crystal & space group & theory & result \\
\hline
Cu$_{3}$O$_{5}$Sr$_{2}$ & Cmmm & the RPA on the spins' coupling (on r²SCAN+U's orbitals) & RPA ferromagnetic stabilization energy -193 meV per magnetic atom \\
MoF3 & R-3c & the RPA on the spins' coupling (on r²SCAN+U's orbitals) & RPA ferromagnetic stabilization energy -28 meV per magnetic atom; RPA superexchange coupling across one anion -4.6 meV \\